DFT results

Crystal & Symmetry & Case & Method & Remark & Result \\
\hline
V₄Ru₄Pt₅ & I4/m, tetragonal & - & r2SCAN & - & magnetization 0.18 T; spin polarization P at the Fermi energy 10 % \\
CsAuHgTe₂ & Cmme, orthorhombic & - & LDA & - & ΔHf -0.43 eV/atom \\
TiOCl & Pmmn & - & HSEsol & - & shear modulus (isotropic average) 16.5 GPa; Young's modulus of a randomly oriented polycrystal 39.5 GPa; isotropic Poisson ratio ν 0.200; elastic constant C11 89.7 GPa; elastic constant C12 24.5 GPa; elastic constant C13 2.3 GPa \\
La₅Ga₃ & I4/mcm, tetragonal & - & r2SCAN & - & N_5d(EF) of La in states/(eV·La atom) 0.85; N_4f(EF) of La in states/(eV·La atom) 0.087; N_4s(EF) of Ga in states/(eV·Ga atom) 0.019; N_4p(EF) of Ga in states/(eV·Ga atom) 0.47 \\
Sc₇GaS₅ & Cmcm, orthorhombic & - & r2SCAN & - & Vzz(Ga) 3.28 ×10²¹ V/m²; gallium electric field gradient (EFG) asymmetry parameter 0.73; modulus of the gallium nuclear quadrupole coupling e²Qq/h 13.6 MHz; frequency of the uppermost Ga NQR line 7.35 MHz \\
LaFe₂Ga₂C & P4/mmm, tetragonal & - & r2SCAN & - & optical absorption per unit volume of a small spherical particle in water between 400 and 700 nm 15 μm²/μm³; optical absorption per unit volume of a small spherical particle in water between 700 and 1350 nm 4.4 μm²/μm³ \\
In₂F₃ & C2/m, monoclinic & - & r2SCAN & without LO-TO splitting & highest-frequency Γ mode without LO–TO splitting 385 cm-1 \\
Sc₁₀Si₃Sb₃ & P6̄2m, hexagonal & - & r2SCAN & - & N_3d(EF) of Sc in states/(eV·Sc atom) 0.95; N_3p(EF) of Si in states/(eV·Si atom) 0.064; N_5s(EF) of Sb in states/(eV·Sb atom) 0.005; N_5p(EF) of Sb in states/(eV·Sb atom) 0.049 \\
Ce(AsO₄)Br & C2/m, monoclinic & - & r2SCAN & - & As–O nearest-neighbor distance 1.67 angstrom; Ce–O nearest-neighbor distance 2.20 angstrom; Ce–Br nearest-neighbor distance 2.95 angstrom \\
NbO(PO₄) & P4/n, tetragonal & - & r2SCAN & - & rms displacement of O along one axis at 0 K 5.9 pm; rms displacement of O along one axis at 300 K 9.6 pm; rms displacement of P along one axis at 0 K 3.9 pm; rms displacement of P along one axis at 300 K 7.0 pm; rms displacement of Nb along one axis at 0 K 3.2 pm; rms displacement of Nb along one axis at 300 K 6.4 pm \\
BaAl₂GaSi & I4mm, tetragonal & - & r2SCAN & without LO-TO splitting & highest-frequency Γ mode without LO–TO splitting 306 cm-1 \\
Mn2OF3 & Imma & - & r²SCAN+U & - & n-type DOS effective mass 0.98 m_0; conduction-band effective DOS at 300 K 2.4e+19 per cm³; energy separation to the next conduction band of the same spin 0.62 eV; energy distance to the bottom of the conduction band of opposite spin 2.59 eV; hole effective mass mh* 2.2 m_0; hole density-of-states effective mass 4.0 m_0 \\
YBiSe₃ & P2₁/m, monoclinic & 300 K & r²SCAN+rVV10 & - & lattice thermal conductivity along the a axis 1.2 W/m·K; b-axis lattice thermal conductivity 2.6 W/m·K; κph ∥ c 1.2 W/m·K \\
Gd₃GaO₆ & Cmc2₁, orthorhombic & - & r2SCAN & - & number of electrons in occupied 4p states per Ga atom 0.8; occupied Ga 4p band centre relative to the VBM -3.04 eV; number of electrons in occupied 2p states per O atom 4.9; occupied O 2p band centre relative to the VBM -1.79 eV \\
triple perovskite Sr₃NiTa₂O₉ & - & - & r²SCAN+U & - & bulk modulus divided by modulus of rigidity 1.83; longitudinal wave speed cL 6.29 km/s; transverse speed of sound 3.53 km/s; Debye velocity 3.93 km/s; Debye temperature θD 501 K; minimum lattice contribution to the thermal conductivity 1.4 W/m·K \\
PtGe₄ & P4/nbm, tetragonal & - & r2SCAN & - & average Bader charge of Pt -1.04 e; average Bader charge of Ge 0.26 e \\